When Sc2BiTe (R3m) is calculated with r2SCAN+rVV10, the stiffness coefficient c11 is 104 GPa, the stiffness coefficient c12 is 36.9 GPa, the stiffness coefficient c13 is 47.8 GPa, the stiffness coefficient c33 is 115 GPa, the stiffness coefficient c44 is 44.0 GPa and the stiffness coefficient c14 is -9.8 GPa.
We ran r2SCAN on Pt3Y2Ca (P4/mmm) (remark: metallic, and in good metals electrons carry most of the heat) and found that its electronic thermal conductivity κ_e at 300 K estimated using the Wiedemann-Franz law is 87 W/(m K), its Pugh's ratio B/G is 2.45, its compressional wave velocity is 3.74 km s⁻¹, its transverse acoustic velocity is 1.92 km s⁻¹, its mean sound speed is 2.15 km s⁻¹, its Debye characteristic temperature is 232 K and its κ_min is 0.55 W/(m K).